First-principles data

crystal  theory  remark  ΔE$_{form}$ [eV/atom]
non-crystalline Si-Ta-O-N (cation ratio Si:Ta = 55:45, N/(N+O) = 0.18)  r2SCAN  a learned potential made the glass  -2.512
non-crystalline AlMgTiSiO$_{x}$ (Al:Mg:Ti:Si = 54:28:10:8)  r2SCAN  a learned potential made the glass  -3.061
amorphous Si86Sr14 oxide  r2SCAN  a learned potential made the glass  -2.957
amorphous Ge25As10S65  r2SCAN+D3  a learned potential made the glass  -0.220